Calculated properties

ScPdP (10-10) (No. 189) (t_film = 11.3 Å) was studied in HSE06 hybrid DFT (remark: doubtful: it includes the strain energy of another functional's geometry), where its surface energy σ equals 1.78 J/m².

Within r2SCAN meta-GGA, LaMoO3 (112) (No. 62) is found to have a surface energy σ of 1.43 J/m².

Within r2SCAN meta-GGA, Sr2Bi2O5 (001) (No. 11) (top layer Bi, then 2 O) is found to have a surface energy σ of 0.49 J/m².

Within r2SCAN meta-GGA, NaAu2Ga (101) (No. 62) is found to have a surface energy σ of 0.57 J/m².

Within DFT-LDA, LaAg5Zn7 (100) (No. 5) (t_film = 4.6 Å) (remark: doubtful: it includes the strain energy of another functional's geometry) is found to have a surface energy σ of 1.28 J/m².

Sr7Mg2Sb2Te6 (10-11) (No. 164) was studied in r2SCAN+rVV10, where its surface energy σ equals 0.60 J/m².

ordered CsSe0.5S0.5 (001) (No. 14) was studied in r2SCAN meta-GGA, where its surface energy σ equals 0.17 J/m².

Within r2SCAN meta-GGA, Pd5GaAs (112) (No. 123) is found to have a surface energy σ of 1.29 J/m².

Sr2FeUO6 (10-1) (No. 14) (top layer O, then O) was studied in r2SCAN+U, where its surface energy σ equals 0.93 J/m².

Within r2SCAN+rVV10, the (110) surface of CuAlTeS (I212121) is found to have a surface energy σ of 0.54 J/m².

Within PET-MAD-S 1.6 (machine-learned potential), TaSn2 (0001) (No. 181) (t_film = 9.8 Å) is found to have a surface energy σ of 1.22 J/m².

Within r2SCAN meta-GGA, MgCo2O4 (001) (No. 62) (NM calculation) is found to have a surface energy σ of 1.90 J/m².